Simulation summary

filled skutterudite PrOs₄As₁₂; r2SCAN; ΔE_f -0.41 eV atom⁻¹
AgPtF₆ in #12; r2SCAN; E_above_hull 25 meV per atom; energy of cohesion 3.18 eV atom⁻¹; ρ_calc 5.87 g/cm^3; SOC-corrected formation energy -1.475 eV atom⁻¹
MgCN2 in R-3m; HSE06; calculated minimum direct energy gap 5.929 eV
IrIn₂ in #225; PBEsol; K_0 121 GPa
NiAl₄Sn in #123; LDA; volume per atom 17.8 Å³/atom
ScGe (001) (Cmcm)/InSe (0001) (P6₃/mmc) stack; r2SCAN+rVV10 with HSE06 band edges (remark: this method failed a lab check: a barrier's change between two metals on one substrate); n-type barrier height -0.243 eV; p-type barrier height 1.36 eV
PdTe₂ (0001) (P3̄m1)/Dy₂O₃ (110) (Ia3̄) interface; r2SCAN+rVV10; shortest film–substrate distance 2.03 Å; interface dipole Δ 1.17 eV
KAu₃Te₂ in #164; r2SCAN+rVV10; volume per atom 31.2 Å³/atom
SrSn(PO4)2 in C2/m; r2SCAN; minimum P–O interatomic distance 1.50 Å; minimum Sn–O interatomic distance 2.00 Å; minimum Sr–O interatomic distance 2.58 Å
RuGe₂ in #12; r2SCAN; average Ru Bader charge -0.46 e; average Ge Bader charge 0.23 e
La₃Al₂Sn₂ in #71; PBEsol; calculated VBM–CBM gap 0.00 eV
BaCu₂Si₂O₇ in #62, T/K = 300; r2SCAN; lattice thermal conductivity along the a axis 2.6 W/mK; κ_L along b 3.6 W/mK; c-axis lattice thermal conductivity 4.2 W/mK